DFT results

## La2InBi4 (P-4m2)
r2SCAN+rVV10 results
mean Bader effective charge Q_B of La: 1.45 e
mean Bader effective charge Q_B of In: 0.10 e
mean Bader effective charge Q_B of Bi: -0.75 e

## La3GaBr3 (Pm-3m)
r2SCAN+rVV10 results
Drude plasma frequency: 2.47 eV
√⟨v_F²⟩: 5.68 ×10⁵ m/s
product of electrical resistivity ρ and carrier mean free path λ: 46.0 ×10⁻¹⁶ Ω m²

## ZnSnP2(110)/ZnSe(110) junction
r2SCAN+rVV10 with HSE06 band edges results
remark: not checked against measurements
valence band offset ΔE_v (positive if lower in ZnSe): 0.54 eV
conduction band offset ΔE_c (positive if lower in ZnSe): -0.09 eV

## hexagonal GdInO3, (11-20) slab, outermost layer O, subsurface 2 O, 3 In, 2 O, O and Gd6O6, from the bulk band edges
HSE06 hybrid DFT results
CBM depth below vacuum: 3.1 eV

## Tl2Cu2MnTe4 (C2/m)
r2SCAN+rVV10 results
magnetization: 0.19 T
spin polarisation at the Fermi level: 51 %

## Sr(AsF6)(BF4) (Pnma)
r2SCAN meta-GGA results
remark: has imaginary modes
largest imaginary phonon frequency: -39 cm⁻¹
frequency of the highest phonon mode: 1146 cm⁻¹
frequency of the highest longitudinal optical (LO) mode at the Γ point: 1146 cm⁻¹

## MgZrRuRh (P4/nmm)
DFT (PBEsol) results
D(E) averaged from about 0.4 eV below to about 0.4 eV above E_F: 0.444 states/eV per atom

## Cu2ZnSnS4 (I-4), V on Sn's site
r2SCAN with HSE06 band edges results
no. of unpaired e⁻ (charge +1): 0.00
no. of unpaired e⁻ (charge 0): 1
no. of unpaired e⁻ (charge -1): 2

## Sc4Rh3Au (Pmmm)
r2SCAN meta-GGA results
V/N: 17 A^3/atom

## La2RhPtP2 (P-6m2), (11-20) surface, 8.3 Å film
HSE06 hybrid DFT results
remark: doubtful
WF: 3.7 eV

## Cs2SnAsH (P21/m)
HSE06 hybrid DFT results
theoretical band gap E_g: 1.2 eV

## Cr3PtN (P-4m2)
r2SCAN meta-GGA results
remark: metallic, and in good metals electrons carry most of the heat
Pugh's ductility index (B/G): 1.76
v_l: 5.45 km/s
v_t: 3.10 km/s
average sound speed v_avg: 3.44 km/s
T_Debye: 443 K
lower limit of lattice thermal conductivity: 1.2 W m-1 K-1

## MgHgSe2 (P3m1), N_Se, Wyckoff position 1b at (1/3, 2/3, 0.11), growth conditions that minimize the defect formation energy
r2SCAN+rVV10 with HSE06 band edges results
defect formation energy with E_F halfway between the VBM and CBM: 3.25 eV

## YRhAu2 (I4/mmm)
r2SCAN meta-GGA results
real dielectric function ε_1(633 nm): 0.51
imaginary part of the dielectric function at 633 nm: 25

## CrF3·2H2O (P21/c)
r2SCAN+U+rVV10 results
d_NN(O–H): 0.99 Å
d_NN(H–F): 1.60 Å
d_NN(Cr–F): 1.89 Å

## brownmillerite Sr2In2O5 (Ima2), (010) slab, outermost layer a half layer of O, subsurface O
r2SCAN meta-GGA results
perpendicular relaxation of the outermost oxygen atoms away from the slab's central plane: -0.39 Å

## CdZn3Te4 (I-42m), (110) surface
HSE06, as a correction to r2SCAN+rVV10 results
surface ionisation energy calculated with HSE06: 5.63 eV
surface hybrid-functional (HSE06) electron affinity at the most stable facet: 3.45 eV

## Ba2Hf3O8 (C2/m), temp. 300 K
r2SCAN meta-GGA results
lattice thermal conductivity along the a axis: 4.1 W m-1 K-1
κ_L along b: 5.6 W m-1 K-1
lattice thermal conductivity along the c axis: 6.9 W m-1 K-1

## TaAl7 (Fm-3m)
r2SCAN meta-GGA results
density of states at the Fermi level with spin-orbit coupling: 0.53 per eV per atom
atomisation energy per atom including spin-orbit effects: 4.14 eV per atom

## Li3Zn(CO3)(PO4) (P2_1)
r2SCAN shifted to the HSE06 gap results
RI at 589 nm (along b): 1.57
n at 589 nm along the indicatrix axis 43° from the crystallographic c axis: 1.63
refractive index at 589 nm for light polarized at 44° to a: 1.64

## BaMn2FeSi2O9 (C2)
r2SCAN+U results
net spin moment: 0.3 μB/atom

## YBiO3 (R3c), hole transport
r2SCAN + spin-orbit coupling results
S (300 K, doping 1e+18 cm⁻³): 719 uV/K
S (300 K, doping 1e+19 cm⁻³): 520 uV/K
S (300 K, doping 1e+20 cm⁻³): 324 uV/K
S (300 K, doping 1e+21 cm⁻³): 148 uV/K

## SrSbTeO6 (P-31c)
r2SCAN meta-GGA results
shear modulus G: 38.7 GPa
E-modulus: 102 GPa
Poisson's ratio: 0.32
calculated density: 5.30 g/cc
hydrostatic bulk modulus: 81.2 GPa
A_U: 0.97

## Y5Au2Bi (I4/mcm)
r2SCAN meta-GGA results
real dielectric function ε_1(633 nm): -2.1
imaginary part of the dielectric function at 633 nm: 12

## Cs2TlInI4 (P2/m)
r2SCAN meta-GGA results
lowest q = 0 optical phonon frequency ν_opt (minus sign if imaginary): 11.47 cm⁻¹

## Ba3InCl3F6 (P63/m)
r2SCAN meta-GGA results
wavenumber ν̃ of the most intense IR line: 169 cm⁻¹
maximum IR mode intensity: 392 km/mol
infrared intensity sum: 2597 km/mol
max. polar LO freq.: 452 cm⁻¹

## C10H15ClCuN2O2S (P-1)
r2SCAN+rVV10 shifted to the HSE06 gap results
static refractive index n(0): 1.73
high-frequency dielectric constant ε_∞: 2.99
index of refraction n for 589 nm light: 1.76
zero-frequency electronic birefringence Δn(0): 0.274
Δn at 589 nm: 0.304
Abbe number V_d: 31

## Fr2CuAgTiTe4 (C222)
DFT (PBEsol) results
V/N: 34 A^3/atom

## Rb2HgO2(001)/SrTiO3(100) junction
r2SCAN+rVV10 with HSE06 band edges results
valence band offset ΔE_v (positive if lower in SrTiO3): -0.922 eV
conduction band offset ΔE_c (positive if lower in SrTiO3): -0.864 eV

## LuScO3 (R-3)
r2SCAN meta-GGA results
calculated density: 7.06 g/cc
ΔE vs. competing phases: 47 meV per atom
atomization energy per atom: 7.19 eV per atom

## Sr4TeS3 (R-3m)
r2SCAN+rVV10 shifted to the HSE06 gap results
theoretical offset of the absorption onset above the band gap: 0.67 eV
energy at which direct absorption first reaches 10 per micrometre: 3.70 eV
α_direct at λ = 589 nm: 0.00 per μm
photovoltaic efficiency limit of a 0.5 μm film from direct optical transitions: 4.0 %

## BaPdF6 (R-3)
r2SCAN meta-GGA results
remark: elastically unstable
calculated density: 4.73 g/cc